Calculated properties

Compound, Space group, Theory, Remark, Result, measured
amorphous In0.51Zn0.22Sn0.18Hf0.09Ox, -, r2SCAN+rVV10, a learned potential made the glass, phonon entropy at 300 K 2.66 k_B per atom; zero-point energy per atom 61.7 meV per atom, -
BiPdSbO6, "P-31c, #163", r2SCAN, -, constant-volume heat capacity at 50 K 31.5 J/(mol K); constant-volume heat capacity at 100 K 72.0 J/(mol K); constant-volume heat capacity at 200 K 133.2 J/(mol K); constant-volume heat capacity at 298 K 170.1 J/(mol K); constant-volume heat capacity at 600 K 207.9 J/(mol K); constant-volume heat capacity at 1000 K 217.8 J/(mol K), -
VP2S6, R3, PBEsol+DMFT, -, electronic specific heat coefficient 66.771 mJ/(mol K²), -
amorphous hafnium-iron (75 at.% Hf and 25 at.% Fe), -, r2SCAN, a learned potential made the glass, phonon entropy at 300 K 5.10 k_B per atom; zero-point energy per atom 22.1 meV per atom, -
Ba2Cu2SeSF2, "P4mm, #99", r2SCAN, -, constant-volume heat capacity at 50 K 76.0 J/(mol K); constant-volume heat capacity at 100 K 136.8 J/(mol K); constant-volume heat capacity at 200 K 178.4 J/(mol K); constant-volume heat capacity at 298 K 189.6 J/(mol K); constant-volume heat capacity at 600 K 196.8 J/(mol K); constant-volume heat capacity at 1000 K 198.4 J/(mol K), -
MgPd2Sb, Fm-3m, r2SCAN, -, lowest zone-centre optic mode frequency (negative when imaginary) 82.30 1/cm; average linear thermal expansion coefficient at 300 K 22.76 ppm/K; thermodynamic Grüneisen parameter γ_th at 300 K 3.450; C_P(T = 300 K) 103.92 J/(mol K); S(298.15 K) 175.12 J/(mol K), -
Sc2FeGa4Sn2, "I4/mmm, #139", PBEsol+DMFT, -, electronic specific heat coefficient 6.408 mJ/(mol K²), -
MgPtAuZn, "F-43m, #216", r2SCAN, -, hull distance 56 meV per atom; cohesive energy 3.64 eV per atom; density of states at the Fermi energy 0.29 per eV per atom; Sommerfeld constant without mass enhancement 2.76 mJ/(mol K²); crystal density 12.87 g/cm³; formation enthalpy with spin-orbit coupling -0.546 eV per atom, -
SrPt3P, "P4mm, #99", r2SCAN, -, hull distance 9 meV per atom; cohesive energy 5.37 eV per atom; density of states at the Fermi energy 0.63 per eV per atom; Sommerfeld constant without mass enhancement 7.45 mJ/(mol K²); crystal density 12.74 g/cm³; formation enthalpy with spin-orbit coupling -0.886 eV per atom, "SrPt3P (P4/nmm): Sommerfeld coefficient = 12.7 mJ/(mol K²) (polycrystal, specific heat)"
V3W5, "Im-3m, #229", r2SCAN, -, lowest zone-centre optic mode frequency (negative when imaginary) 148.3 1/cm; average linear thermal expansion coefficient at 300 K 5.315 ppm/K; thermodynamic Grüneisen parameter γ_th at 300 K 1.681; C_P(T = 300 K) 188.48 J/(mol K); S(298.15 K) 233.68 J/(mol K), -
CoCu5, Cmmm, PBEsol+DMFT, -, electronic specific heat coefficient 57.786 mJ/(mol K²), -
Sc2CF2, "P-3m1, #164", r2SCAN+rVV10, -, S_vib(50 K) 3.0 J/(mol K); S_vib(100 K) 16.5 J/(mol K); S_vib(200 K) 57.0 J/(mol K); S_vib(298 K) 93.0 J/(mol K); S_vib(600 K) 170.0 J/(mol K); S_vib(1000 K) 231.5 J/(mol K), -